First-principles data

YScN2 in P-4m2, constrained to the YGaN2 lattice / GGA-PBEsol / average nearest-neighbor distance: 2.079 angstrom / average of the 4 shortest interatomic distances from the Sc site: 2.048 angstrom
Na2SrSe2 in P-3m1 / r²SCAN+rVV10 / theoretical density: 3.54 g/cm^3 / E_compound − E_competing phases: 20 meV atom⁻¹ / cohesive energy of the solid: 3.61 eV atom⁻¹